DFT results

Calculations on CuPO3 (R-3, #148) with r²SCAN yield a cell volume V (hexagonal axes) of 1382 Å³, a number of formula units Z of 18 and a volume per atom of 15.35 Å³.

With r²SCAN, we obtain for LiHfIrSi (F-43m, #216) a cell volume V of 232.5 Å³ and a number of atoms in the cell of 16.